Ag8 Sn3 (C2/m) by HSE => cell volume 426.8 Å³, number of atoms in the cell 22, volume per atom 19.40 Å³